DFT results

MgBi4O8 in P-1, +2% biaxial strain in the (001) plane by DFT (LDA) → energy relative to the unstrained cell 6.351 meV/atom, mean in-plane stress, positive in tension 3.567 GPa
In₅NP₂As₂ in R3m, -1.6% (0001) biaxial strain by DFT (PBEsol) → energy relative to the unstrained cell 4.890 meV/atom, mean in-plane stress, positive in tension -2.067 GPa
B₂PAs in P4̄m2, +1.5% (100) biaxial strain by PET-OMat-S (machine-learned potential) → energy relative to the unstrained cell 6.367 meV/atom, mean in-plane stress, positive in tension 5.164 GPa
Ga₄Al₃SbAs₆ in R3m, sheared by +2.25% between the [112̄0] and [0001] axes by DFT (r2SCAN) → energy relative to the unstrained cell 1.435 meV/atom, shear stress 0.863 GPa
Cu₂CdGeS₂Se₂ in Fmm2, (001)-plane biaxial strain: -3.6%, cell clamped out of plane by DFT (PBEsol) (remark: doubtful: two programs disagree under PBEsol) → energy relative to the unstrained cell 29.90 meV/atom
ScGa₂AlN₄ in P3m1, -1.5% (0001) biaxial strain by DFT (PBEsol) → energy relative to the unstrained cell 6.344 meV/atom, mean in-plane stress, positive in tension -5.507 GPa
Mg3BN3 in P4/mmm, -2.4% uniaxial strain along [110] by rSCAN → energy relative to the unstrained cell 3.215 meV/atom, uniaxial stress, positive in tension -4.061 GPa
Nb₂MoTe₆ in C2/m, -1% (100) biaxial strain by r2SCAN+D3(BJ) → energy relative to the unstrained cell 1.752 meV/atom, mean in-plane stress, positive in tension -0.916 GPa
C4Cl3CoO4Si in R3, +1.5% uniaxial strain along [11-20], other dimensions held by rVV10 → energy relative to the unstrained cell 0.210 meV/atom, uniaxial stress, positive in tension 0.232 GPa
Fe₄CoPd₂Ni in I4/mmm, +2.4% (001) biaxial strain by DFT (LDA) → energy relative to the unstrained cell 9.570 meV/atom, mean in-plane stress, positive in tension 5.432 GPa
Sc₂CF₂ in R3̄m, sheared by +2.25% between the [112̄0] and [0001] axes by r2SCAN+D3(BJ) → energy relative to the unstrained cell 0.292 meV/atom, shear stress 0.327 GPa
Ni3In2Te2 in C2/m, +0.5% biaxial strain in the (100) plane by PET-OMAD-S (machine-learned potential) → energy relative to the unstrained cell 0.332 meV/atom, mean in-plane stress, positive in tension 0.419 GPa